[DFT-PBEsol] hexagonal LuKO2 in P6_3/mmc: elastic modulus C13 = 34.59 GPa, elastic modulus C33 = 166.8 GPa, elastic modulus C44 = 35.30 GPa, Poisson's ratio (Voigt–Reuss–Hill average) = 0.246, polycrystalline longitudinal sound velocity = 4.963 km s⁻¹, transverse wave speed cT in a polycrystalline solid = 2.879 km s⁻¹
[DFT-r2SCAN] LaMnTiGe2 in I-4m2 (remark: doubtful): elastic modulus C13 = 57.71 GPa, elastic modulus C33 = 139.1 GPa, elastic modulus C44 = 61.63 GPa, largest local spin magnetic moment μ_spin = 3.688 μ_B, mL (most magnetic element) = 0.013 μ_B, Poisson's ratio (Voigt–Reuss–Hill average) = 0.252
[DFT-PBEsol] Be2HgZn3Te6 in P3m1: elastic modulus C13 = 30.11 GPa, elastic modulus C33 = 105.6 GPa, elastic modulus C44 = 20.60 GPa, Poisson's ratio (Voigt–Reuss–Hill average) = 0.295, polycrystalline longitudinal sound velocity = 3.704 km s⁻¹, transverse wave speed cT in a polycrystalline solid = 1.998 km s⁻¹
[vdW-DF3-opt2] tetragonal RhRuHf2 in P4/mmm: elastic modulus C13 = 171.4 GPa, elastic modulus C33 = 250.6 GPa, elastic modulus C44 = 68.86 GPa, Poisson's ratio (Voigt–Reuss–Hill average) = 0.362, polycrystalline longitudinal sound velocity = 4.504 km s⁻¹, transverse wave speed cT in a polycrystalline solid = 2.097 km s⁻¹
[DFT-PBEsol] tetragonal CaS2 in I4/mcm: elastic modulus C13 = 26.19 GPa, elastic modulus C33 = 106.8 GPa, elastic modulus C44 = 34.71 GPa, Poisson's ratio (Voigt–Reuss–Hill average) = 0.242, polycrystalline longitudinal sound velocity = 6.284 km s⁻¹, transverse wave speed cT in a polycrystalline solid = 3.668 km s⁻¹
[GFN1-xTB (tight binding)] Mo3S5Se in R3 (remark: doubtful: it relaxed to a cell whose proportions differ from the given one's by over 8%): elastic modulus C13 = 13.32 GPa, elastic modulus C33 = 66.12 GPa, elastic modulus C44 = 2.79 GPa, Poisson's ratio (Voigt–Reuss–Hill average) = 0.347
[DFT-PBEsol] tetragonal Al2GaIn2As5 in I-4m2: elastic modulus C13 = 49.25 GPa, elastic modulus C33 = 94.23 GPa, elastic modulus C44 = 43.87 GPa, Poisson's ratio (Voigt–Reuss–Hill average) = 0.276, Vickers hardness HV from an empirical formula = 5.118 GPa, polycrystalline longitudinal sound velocity = 4.744 km s⁻¹
[DFT-r2SCAN] tetragonal AlCoIrHf in I-4m2: elastic modulus C13 = 154.1 GPa, elastic modulus C33 = 284.7 GPa, elastic modulus C44 = 114.5 GPa, largest local spin magnetic moment μ_spin = 1.288 μ_B, Poisson's ratio (Voigt–Reuss–Hill average) = 0.299, polycrystalline longitudinal sound velocity = 5.003 km s⁻¹